{"formula": "RbK3Au2Bi2", "sg": "Pm", "xc": "r2SCAN+rVV10 shifted to the HSE06 gap", "refractive index at 589 nm at 36° to the c axis": 3.18, "refractive index n along [010] at λ = 589 nm": 4.68, "n (λ = 589 nm, E at 53° to a)": 5.38}
{"formula": "C₈H₁₂CuN₂O₈S₂", "sg": "P2₁/c, #14", "xc": "r2SCAN+rVV10 shifted to the HSE06 gap", "refractive index at 589 nm at 24° to the c axis": 1.59, "refractive index n along [010] at λ = 589 nm": 1.77, "n (λ = 589 nm, E at 30° to a)": 1.84}
{"formula": "AmCs₂O₂Cl₄", "sg": "C2/m, #12", "xc": "r2SCAN+rVV10 shifted to the HSE06 gap", "refractive index at 589 nm at 39° to the c axis": 1.79, "n (λ = 589 nm, E at 48° to a)": 1.84, "refractive index n along [010] at λ = 589 nm": 1.89}
{"formula": "Bi₂SrLi₂Na₂", "sg": "R-3m, #166", "xc": "r2SCAN shifted to the HSE06 gap + SOC", "ordinary refractive index at 589 nm": 4.11, "real part of the refractive index for E ∥ c at 589 nm": 3.97}
{"formula": "Li₃VH₂P₂O₉", "sg": "C2/m, #12", "xc": "r2SCAN+U shifted to the HSE06 gap", "refractive index at 589 nm at 25° to the c axis": 1.63, "refractive index n along [010] at λ = 589 nm": 1.65, "n (λ = 589 nm, E at 21° to a)": 1.67}
{"formula": "SbNiF₆", "sg": "R-3, #148", "case": "at 6 GPa", "xc": "r²SCAN", "refractive index at a wavelength of 589 nm": 2.033, "k (589 nm)": 1.016, "k (193 nm)": 0.595}
{"formula": "CsAcMnTe3", "sg": "P21/m", "xc": "r2SCAN+rVV10 shifted to the HSE06 gap", "refractive index at 589 nm at 37° to the c axis": 2.40, "refractive index n along [010] at λ = 589 nm": 2.60, "n (λ = 589 nm, E at 53° to a)": 2.63}
{"formula": "C₄H₈ClF₂NO₂", "sg": "P2₁/c, #14", "xc": "r2SCAN+rVV10 shifted to the HSE06 gap", "n (λ = 589 nm, E at 42° to a)": 1.54, "refractive index at 589 nm at 35° to the c axis": 1.63, "refractive index n along [010] at λ = 589 nm": 1.64}
{"formula": "Y₂GeO₇C", "sg": "P-1, #2", "xc": "r2SCAN shifted to the HSE06 gap", "refractive index at 589 nm at 10° to the c axis": 1.77, "refractive index at 589 nm in a direction 19° from the b axis": 1.84, "589 nm index of refraction with vibration direction approximately normal to (100)": 1.86}